Computed values

Ni57W43 glass by r²SCAN (remark: a learned potential made the glass; some cells are partly ordered; this method failed its lab check) -> total thermal conductivity (300 K) 6.00 W/(m·K), electronic thermal conductivity at 300 K 5.43 W/(m·K), lattice component of the thermal conductivity at 300 K 0.57 W/(m·K)